r2SCAN+SOC run on PtS2 (space group R-3m) (remark: The undoped crystal's own electrons and holes change the coefficient by 10 μV/K or more up to 10¹⁸ per cm³ at 900 K, and the second set's often at heavier doping and lower temperature too. Those values hang on the gap, and on giving electrons and holes the same relaxation time. r2SCAN usually makes a gap too narrow. HSE06 gives these bands a gap of 1.77 eV) finished: electrical conductivity per relaxation time σ/τ of the undoped material at 600 K = 0.00030 ×10¹⁸ per Ω m s, electrical conductivity per relaxation time σ/τ of the undoped material at 900 K = 0.026 ×10¹⁸ per Ω m s
HSE06+SOC run on Cu2InGaTe4 (space group I-4) finished: intrinsic a-axis conductivity per unit relaxation time (σa/τ) at T = 600 K = 0.00017 ×10¹⁸ per Ω m s, intrinsic a-axis conductivity per unit relaxation time (σa/τ) at T = 900 K = 0.0086 ×10¹⁸ per Ω m s, σc/τ (undoped, 600 K) = 0.00015 ×10¹⁸ per Ω m s, σc/τ (undoped, 900 K) = 0.0071 ×10¹⁸ per Ω m s
HSE06+SOC run on Cu2GaAlTe4 (space group I-4) finished: intrinsic a-axis conductivity per unit relaxation time (σa/τ) at T = 900 K = 0.0011 ×10¹⁸ per Ω m s, σc/τ (undoped, 900 K) = 0.0010 ×10¹⁸ per Ω m s
HSE06+SOC run on K2Mg5Sn3 (space group I4/mmm) finished: intrinsic a-axis conductivity per unit relaxation time (σa/τ) at room temperature = 27 ×10¹⁸ per Ω m s, intrinsic a-axis conductivity per unit relaxation time (σa/τ) at T = 600 K = 40 ×10¹⁸ per Ω m s, intrinsic a-axis conductivity per unit relaxation time (σa/τ) at T = 900 K = 54 ×10¹⁸ per Ω m s, σc/τ (undoped, 300 K) = 1.7 ×10¹⁸ per Ω m s, σc/τ (undoped, 600 K) = 2.1 ×10¹⁸ per Ω m s, σc/τ (undoped, 900 K) = 2.3 ×10¹⁸ per Ω m s
r2SCAN+SOC run on WMoSe4 (space group P-6m2) (remark: The undoped crystal's own electrons and holes change the coefficient by 10 μV/K or more up to 10¹⁸ per cm³ at 900 K, and the second set's often at heavier doping and lower temperature too. Those values hang on the gap, and on giving electrons and holes the same relaxation time. r2SCAN usually makes a gap too narrow. HSE06 gives these bands a gap of 1.27 eV) finished: intrinsic a-axis conductivity per unit relaxation time (σa/τ) at T = 600 K = 0.00093 ×10¹⁸ per Ω m s, intrinsic a-axis conductivity per unit relaxation time (σa/τ) at T = 900 K = 0.041 ×10¹⁸ per Ω m s, σc/τ (undoped, 600 K) = 0.00040 ×10¹⁸ per Ω m s, σc/τ (undoped, 900 K) = 0.015 ×10¹⁸ per Ω m s
r2SCAN+SOC run on ScIrSi (space group Pnma) (remark: The undoped crystal's own electrons and holes change the coefficient by 10 μV/K or more up to 10²¹ per cm³ at 300 K, up to 10²¹ at 600 K and up to 10²¹ at 900 K, and the second set's often at heavier doping and lower temperature too. Those values, of which some even have their sign reversed, hang on the overlap, and on giving electrons and holes the same relaxation time. HSE06 gives these bands no gap) finished: intrinsic a-axis conductivity per unit relaxation time (σa/τ) at room temperature = 38 ×10¹⁸ per Ω m s, intrinsic a-axis conductivity per unit relaxation time (σa/τ) at T = 600 K = 40 ×10¹⁸ per Ω m s, intrinsic a-axis conductivity per unit relaxation time (σa/τ) at T = 900 K = 43 ×10¹⁸ per Ω m s, undoped electrical conductivity over relaxation time along the b axis at room temperature = 73 ×10¹⁸ per Ω m s, undoped electrical conductivity over relaxation time along the b axis at 600 K = 76 ×10¹⁸ per Ω m s, undoped electrical conductivity over relaxation time along the b axis at 900 K = 81 ×10¹⁸ per Ω m s
HSE06+SOC run on 3R-ZrCl2 (space group R3m) finished: electrical conductivity per relaxation time σ/τ of the undoped material at 900 K = 0.0046 ×10¹⁸ per Ω m s
HSE06+SOC run on HgGaSbTe (space group R3m) finished: electrical conductivity per relaxation time σ/τ of the undoped material at room temperature = 0.26 ×10¹⁸ per Ω m s, electrical conductivity per relaxation time σ/τ of the undoped material at 600 K = 0.86 ×10¹⁸ per Ω m s, electrical conductivity per relaxation time σ/τ of the undoped material at 900 K = 1.7 ×10¹⁸ per Ω m s